intermetallic LuRhIn₅ (#123), fixed ScRhIn₅ cell | r2SCAN | density of electronic states g(E) within roughly 0.2 eV on either side of the Fermi level: 0.283 states/eV per atom
Sc5Ag4In (P4/mmm), (110) surface, 9.6 Å film | HSEsol | density of electronic states g(E) within roughly 0.2 eV on either side of the Fermi level: 0.665 states/eV per atom